HfSc2Au (space group P4/mmm) by r2SCAN meta-GGA -> cell volume V (4 atoms) 85.20 Å³
HRhS2 (space group Pmn2_1) by PET-MAD-S 1.6+D3(BJ) (machine-learned potential) -> unit-cell volume 126.0 Å³, number of formula units Z 2, volume per atom 15.76 Å³
Y2InTe4 (space group R-3m) by optB86b-vdW -> unit-cell volume (hexagonal axes, 21 atoms) 701.4 Å³
RaCaScPO6 (space group F-43m) by PET-MAD-S 1.6 (machine-learned potential) -> cell volume V 466.7 Å³, number of formula units Z 4
PbGe4 (space group I-4m2) by DFT (PBEsol) -> unit cell volume (Z = 4) 523.5 Å³, volume per atom 26.18 Å³
Co3MnSiO7 (space group P6_3) by PBE+U -> unit cell volume (Z = 2) 257.0 Å³
BiMnSe2Br (space group Pnma) by r2SCAN+rVV10 -> unit cell volume (Z = 4) 510.2 Å³
ordered Ge0.3Si0.7 (space group R3m) by DFT (PBE) -> unit cell volume (hexagonal axes, 30 atoms) 643.5 Å³